DFT results

Calculations on 1T-PtS2 (P-3m1) (+2% biaxial strain in the (10-10) plane) with rVV10 yield a me* of 0.28 m₀. With r2SCAN+rVV10, we obtain for NH4N2SO2F5 (No. 11) a me* of 3.70 m₀. With HSE06 hybrid DFT, we obtain for Cd3Zn3Se5Te (No. 156) ((0001) plane strained biaxially by -0.8%) a me* of 0.12 m₀. Calculations on AgInSSe (Cc) with r2SCAN meta-GGA yield a me* of 0.10 m₀. With r2SCAN meta-GGA, we obtain for K4Ti3S14 (No. 15) a me* of 2.50 m₀. Calculations on Zn4S2SeTe (Amm2) with MS-PBEl yield a me* of 0.15 m₀. With r2SCAN+rVV10, we obtain for Tl4Y3NpSe8 (R-3m) a me* of 0.85 m₀. Calculations on Cd6S2SeTe3 (No. 156) with r2SCAN+D3(BJ) yield a me* of 0.10 m₀. With r2SCAN+U+rVV10, we obtain for CsCrBr3 (C2/c) a me* of 4.10 m₀. With r2SCAN+rVV10, we obtain for SiSeS (No. 12) a me* of 0.87 m₀. Calculations on TiSiTe6 (No. 12) with r2SCAN+rVV10 yield a me* of 0.42 m₀. With DFT (PBEsol), we obtain for CsPbBr3 (cesium lead bromide) (No. 127) (-3% [001] uniaxial strain, lateral dimensions fixed) a me* of 0.19 m₀. With r2SCAN meta-GGA, we obtain for Sr3Ti2O5F4 (No. 139) a me* of 0.65 m₀. With r2SCAN+U, we obtain for Mo3(PO4)4 (No. 14) a me* of 36.00 m₀. With r2SCAN+rVV10, we obtain for NaRuH2Cl8 (C2/m) a me* of 4.20 m₀. With r2SCAN meta-GGA, we obtain for PbPdIO6 (No. 5) a me* of 2.20 m₀. With r2SCAN+rVV10, we obtain for P4N4F8 (No. 14) a me* of 0.60 m₀. With HSE06 hybrid DFT, we obtain for AlSiO3 (No. 162) (remark: doubtful) a me* of 1.08 m₀. Calculations on CeGdO2I2 (No. 99) with r2SCAN+rVV10 yield a me* of 3.30 m₀. With HLE17, we obtain for ordered GeS1.5Se0.5 (No. 8) a me* of 0.74 m₀. With r2SCAN+rVV10, we obtain for KCuPu2Te4 (No. 63) a me* of 14.00 m₀. With r2SCAN meta-GGA, we obtain for FeGa2Se4 (No. 111) a me* of 0.47 m₀. With r2SCAN meta-GGA, we obtain for ordered LiTa0.75Nb0.25O3 (No. 146) a me* of 2.20 m₀. Calculations on ordered Na0.5Li0.5BeF3 (No. 15) with r2SCAN meta-GGA yield a me* of 0.67 m₀. With HSE06 hybrid DFT, we obtain for Ag2MgSiO4 (I-4) (at 2 GPa) a me* of 0.40 m₀. With r2SCAN+U, we obtain for NiSi(BO3)2 (No. 148) a me* of 7.70 m₀. With r2SCAN+rVV10, we obtain for Tl3ErBi2S6 (No. 12) a me* of 0.29 m₀. Calculations on ordered Cs0.5Rb0.25K0.25H (No. 65) with DFT (PBEsol) (remark: doubtful) yield a me* of 0.49 m₀. Calculations on Ag2RuF6 (No. 128) with r2SCAN meta-GGA yield a me* of 18.00 m₀. Calculations on InSc4N5 (I4/m) (+0.75% biaxial strain in the (001) plane) with r2SCAN meta-GGA yield a me* of 0.53 m₀. Calculations on Sr4SnTe5 (No. 166) with r2SCAN meta-GGA yield a me* of 0.30 m₀. With r2SCAN meta-GGA, we obtain for RaBe2Si2O7 (No. 31) a me* of 0.41 m₀.